Crystal, Space group, Case, Functional, Adsorption energy of O by HSE06 [eV], Adsorption energy of S by HSE06 [eV], Adsorption energy of O less that of S by HSE06 [eV]
PbPr₂Se₄, "I-42d, #122", (100) face, the study of adsorption in HSE06 (starting from r2SCAN+rVV10's structures), 1.25, 0.13, 1.12
ZnSiAsP, "I2₁2₁2₁, #24", (102) face, the study of adsorption in HSE06 (starting from r2SCAN's structures), 0.20, -0.33, 0.53